amorphous HfZrLaMgON (15.3 at.% Hf, 11.7 at.% Zr, 8.5 at.% La, 4.8 at.% Mg, 35.8 at.% O and 23.9 at.% N) by r²SCAN+rVV10 (remark: a learned potential made the glass; this method failed its lab check; its conductivities tend to be low) → κ$_{AF}$ at 300 K 0.749 W/(m·K), thermal diffusivity D at T = 300 K 0.328 mm²/s
Ba2 Cu3 S6 V1 (space group No. 15) by r²SCAN → 11 component of the elastic stiffness tensor in Voigt notation 70.1 GPa, 12 component of the elastic stiffness tensor in Voigt notation 33.1 GPa, 13 component of the elastic stiffness tensor in Voigt notation 33.2 GPa, 22 component of the elastic stiffness tensor in Voigt notation 66.6 GPa, 23 component of the elastic stiffness tensor in Voigt notation 31.4 GPa, 33 component of the elastic stiffness tensor in Voigt notation 65.4 GPa
Cd4 S3 Se1 (space group No. 31), Se-on-S antisite (Se$_{S}$), Wyckoff site 4b, x = 0.25, y = 0.33, z = 0.11, growth conditions minimizing the defect formation energy by r²SCAN+rVV10 with HSE06 band edges → defect formation energy at the valence band maximum (q = +2) 0.85 eV, defect formation energy at the valence band maximum (q = 0) 0.06 eV
B1 Si32 Ti40 (space group No. 3), without spin polarization by r²SCAN → mass density 4.30 g/cc, atomisation energy per atom 5.49 eV/atom, Fermi-level density of states 0.556 per eV per atom